orthorhombic GdSeO3Br (#62) by r²SCAN => Curie Weiss temperature -0.48 K
C19H11Cl2MnN3 (P-1) by r²SCAN+rVV10 => Curie Weiss temperature 0.050 K
trigonal IrCoAgF6 (#163) by r²SCAN+U => Curie Weiss temperature -0.84 K